* Sc4ZnGa3 (#166): r2SCAN calculated band gap 0.00 eV
* Li10N3I (#187): r2SCAN volume 13.3 Å³ per atom
* melt-quenched amorphous 69.3SiO2–17.6Sc2O3–13.1Al2O3 (mol%): a learned potential density 2.680 g/cm³, number density 73.578 atoms/nm³, mean coordination of the cations 4.472
* Sr3BiN (Pm-3m), O on N's site: DD-RSH-CAM transition level above valence band (+1/0) 0.96 eV, transition level below conduction band (+1/0) 0.00 eV